Q: What does DFT (r2SCAN) give for the (110) face of tetragonal Ti4N5 [I4/m] (outermost layer half a layer of N, subsurface Ti and N)?
A: The surface energy is 1.74 J/m².

Task: estimate the DFT (r2SCAN) result for the (110) face of orthorhombic TlAuO2 [Cmcm].
Answer: surface energy 0.15 J/m²

Q: What does DFT (r2SCAN) give for the (0001) face of Zr3InC2 MAX phase?
A: The surface energy is 1.72 J/m².

Q: What does r2SCAN+rVV10 give for the (010) face of orthorhombic Sc2Te3 [Fddd] (outermost layer Sc2Te3, subsurface Sc2Te3)?
A: The surface energy is 0.51 J/m².

Task: estimate the DFT (PBEsol) result for the (110) face of tetragonal Hf2ZnIn [P4/mmm] (10.7 Å thick film).
Answer: surface energy 1.64 J/m²

Task: estimate the N12 result for the (001) face of monoclinic MgZnSi2O6 [C2/c] (9.9 Å thick film) (remark: doubtful: it includes the strain energy of another functional's geometry).
Answer: surface energy 1.23 J/m²

Q: What does DFT (r2SCAN) give for the (110) face of orthorhombic W2FeB2 [Immm]?
A: The surface energy is 3.43 J/m².

Q: What does DFT (r2SCAN) give for the (100) surface of MgHfF6 [Fm-3m]?
A: The surface energy is 0.43 J/m².

Task: estimate the DFT (r2SCAN) result for the (111) surface of Sc4Zr9S24 [C2/m].
Answer: surface energy 0.41 J/m²

Task: estimate the hybrid DFT (HSE06) result for the (110) face of tetragonal V3Ru2 [P4/mmm] (6.3 Å thick film) (remark: doubtful: it includes the strain energy of another functional's geometry).
Answer: surface energy 2.87 J/m²

Task: estimate the DFT (r2SCAN) result for the (102) face of tetragonal LiCuGa2S4 [I-42m].
Answer: surface energy 0.55 J/m²

Q: What does r2SCAN+SOC give for the (010) surface of TaPt5 [Cmmm] (11.8 Å film) (remark: doubtful: it includes the strain energy of another functional's geometry)?
A: The surface energy is 1.72 J/m².

Task: estimate the DFT (r2SCAN) result for the (10-1) face of monoclinic Ca3Pd7Si4 [C2/m].
Answer: surface energy 1.23 J/m²

Task: estimate the DFT (r2SCAN) result for the (102) face of tetragonal ordered In0.5Ga0.5N [I-42d].
Answer: surface energy 1.72 J/m²

Task: estimate the DFT (r2SCAN) result for the (110) face of orthorhombic Cu2HgGeS2Se2 [Fmm2] (11.2 Å thick film).
Answer: surface energy 0.55 J/m²

Q: What does DFT (r2SCAN) give for the (221) face of cubic MgZr3O [Pm-3m]?
A: The surface energy is 1.64 J/m².

Task: estimate the r2SCAN+rVV10 result for the (001) surface of KNa2Th2Mg4P4N2Cl [I4/mmm].
Answer: surface energy 0.25 J/m²

Task: estimate the DFT (r2SCAN) result for the (312) face of tetragonal ordered W0.8Mo0.2 [I4/m].
Answer: surface energy 3.60 J/m²

Q: What does DFT (r2SCAN) give for the (520) surface of Mg3Ru2 [P4132]?
A: The surface energy is 1.51 J/m².

Task: estimate the r2SCAN+rVV10 result for the (01-12) face of rhombohedral CuUF6 [R-3].
Answer: surface energy 0.27 J/m²

Task: estimate the DFT (r2SCAN) result for the (10-11) face of hexagonal LaTa7O19 [P-6c2].
Answer: surface energy 1.28 J/m²

Q: What does r2SCAN+U give for the (100) face of pseudobrookite Fe2TiO5?
A: The surface energy is 1.03 J/m².

Q: What does DFT (r2SCAN) give for the (21-30) face of hexagonal Zr3Ta2N4 [P6_3/mmc]?
A: The surface energy is 2.35 J/m².

Q: What does DFT (r2SCAN) give for the (112) face of tetragonal GeS2 [I-42d] (remark: may be polar)?
A: The surface energy is 0.28 J/m².